| Formula | Space group | Functional | Remark | Mean electronic relative permittivity | Long-wavelength refractive index (mean over directions) |
|---|---|---|---|---|---|
| Be₂HF₃ | C2 | PBEsol | - | 1.892 | 1.375 |
| LaLuS₂F₂ | C2/m | PBEsol | - | 5.976 | 2.445 |
| In₃Al₂P₂As₃ | R3m | PBEsol | doubtful | 11.45 | 3.384 |